When orthorhombic ZrMoN2 [Pnma, #62] is calculated with HSE06 hybrid DFT, the volume is 11 Å³/atom. When orthorhombic La2Ru2Cu [Immm, #71] is calculated with r2SCAN meta-GGA, the resistivity times mean free path along worst axis is 24.6 ×10⁻¹⁶ Ω m². We ran r2SCAN+U+rVV10 on Tl2MnSnCl6 [R-3] and found that its mean Bader charge (Tl) is 0.78 e, its mean Bader charge (Mn) is 1.46 e, its mean Bader charge (Sn) is 1.36 e and its mean Bader charge (Cl) is -0.73 e. We ran r2SCAN+rVV10 on rhombohedral Ba2PdCu [R3m, #160] (remark: metallic, and in good metals electrons carry most of the heat) and found that its electronic thermal conductivity by Wiedemann Franz at 300 K (r2SCAN) is 25 W/(m K), its bulk over shear modulus is 2.94, its longitudinal sound speed is 2.37 km/s, its transverse sound speed is 1.15 km/s, its mean sound speed is 1.29 km/s, its Debye temperature is 116 K and its minimum lattice thermal conductivity is 0.24 W/(m K). When La6PtAu5 [Immm] is calculated with r2SCAN meta-GGA, the absorption of a small sphere in water (400 to 700 nm) is 30 μm²/μm³ and the absorption of a small sphere in water (700 to 1350 nm) is 7.3 μm²/μm³. When tetragonal Ba2Ir4Sn3Sb [P-4m2, #115] is calculated with r2SCAN meta-GGA, the mean Bader basin volume (Ba) is 24.3 Å³, the mean Bader basin volume (Ir) is 25.6 Å³, the mean Bader basin volume (Sn) is 19.9 Å³ and the mean Bader basin volume (Sb) is 21.6 Å³. We ran r2SCAN meta-GGA on hexagonal KMo3Se3 [P6_3/m, #176] and found that its mean Bader basin volume (K) is 21.7 Å³, its mean Bader basin volume (Mo) is 14.7 Å³ and its mean Bader basin volume (Se) is 32.8 Å³. We ran r2SCAN meta-GGA on tetragonal WCrPt14 [P4/mmm, #123] and found that its energy of formation is -0.2 eV/atom. We ran r2SCAN+rVV10 on tetragonal Hf3Po2 [I4/mmm, #139] and found that its states at Fermi level with spin-orbit coupling is 0.55 per eV per atom. We ran r2SCAN+rVV10 with HSE06 band edges on F on the Se site in monoclinic bismuth oxyselenide [C2/c, #15] (growth conditions giving the lowest defect formation energy) and found that its formation energy with Fermi level at valence band top (charge +1) is -0.83 eV and its formation energy with Fermi level at valence band top (charge 0) is 0.77 eV. We ran r2SCAN+rVV10 on rhombohedral GeCl3 [R-3c, #167] and found that its energy of formation is -0.8 eV/atom. When wurtzite beryllium selenide [P6_3mc, #186] (biaxially strained by +1.5% in the (11-20) plane) is calculated with DFT (PBEsol), the calculated smallest direct gap is 3.891 eV. Experimentally, unstrained BeSe (zincblende, F-43m) has a smallest direct gap of 5.5 eV (direct gap at zone centre).